Computed values

BaNiPtAl5 (Imm2); r²SCAN; unit cell volume (16 atoms) 306.9 Å³; volume per atom 19.18 Å³
Cs2LiScCl6 (R-3m); r2SCAN+rVV10; volume of the unit cell (hexagonal axes) 1610 Å³; number of atoms in the cell 60
SrPbO2 (P2_1/m); r²SCAN; cell volume V 164.6 Å³; number of atoms in the cell 8; volume per atom 20.57 Å³
SnSi5Ge6 (P3m1); GFN1-xTB (tight binding); volume of the conventional unit cell 286.2 Å³; number of formula units Z 1
V2CuPtPd12 (I4/mmm); GGA-PBEsol; cell volume V (32 atoms) 452.3 Å³
In4N2PAs (Aem2); r²SCAN; unit cell volume (Z = 4) 659.4 Å³; volume per atom 20.61 Å³
SnSiSe3 (Ibam); rev-vdW-DF2; unit cell volume 1186 Å³; number of formula units Z 8; volume per atom 29.64 Å³
IrAsS (Pca2_1); r²SCAN; volume of the unit cell 196.2 Å³; number of formula units Z 4
In3As2Sb (I-4m2); GGA-PBEsol; volume of the conventional unit cell (Z = 2) 363.6 Å³
Hf3TiAuZn (Cm); PET-OMat-S (machine-learned potential); unit cell volume 232.0 Å³; number of formula units Z 2
GePbC2 (R3m); GGA-PBE; unit cell volume (hexagonal axes) 218.4 Å³; number of atoms in the cell 12; volume per atom 18.20 Å³
Fr3Bi (I4/mmm); GGA-PBEsol; unit cell volume (Z = 2) 412.5 Å³; volume per atom 51.56 Å³
ScZrN2 (R-3m); PET-OMAD-S (machine-learned potential); unit cell volume (hexagonal axes, Z = 3) 137.3 Å³; volume per atom 11.45 Å³
BaMnSbF (P4/nmm); r2SCAN+rVV10; unit cell volume (Z = 2) 193.4 Å³
LaAgRuO4 (P2_1/c); r²SCAN; unit cell volume 761.0 Å³; number of formula units Z 8; volume per atom 13.59 Å³
LuGaAl2O6 (R3); MACE-MPA-0 (machine-learned potential); cell volume (hexagonal axes, Z = 3) 304.3 Å³
TaMnC (P-62m); TM; volume of the unit cell (9 atoms) 93.05 Å³
Cs5BiO (Immm); r2SCAN+rVV10; cell volume V 601.9 Å³; number of atoms in the cell 14
MgCdScN (P2/m); GGA-PBEsol; volume of the conventional unit cell 140.8 Å³; number of formula units Z 2
FeNb6O4 (P4/mmm); GGA-PBEsol; conventional cell volume 141.9 Å³; number of formula units Z 1; volume per atom 12.90 Å³
MgAuZn2 (I4/mmm); r2SCAN-L; unit-cell volume 127.4 Å³; number of formula units Z 2; volume per atom 15.92 Å³
BaCaMg2Ni (P4/mmm); r²SCAN; unit-cell volume 144.4 Å³; number of atoms in the cell 5; volume per atom 28.89 Å³
cristobalite-type BAsO4 (I-4); PET-OMAD-S+D3(BJ) (machine-learned potential); unit cell volume (Z = 2) 136.0 Å³
CrMo2CN2 (P-6m2); r2SCAN+rVV10; unit cell volume 56.73 Å³; number of atoms in the cell 6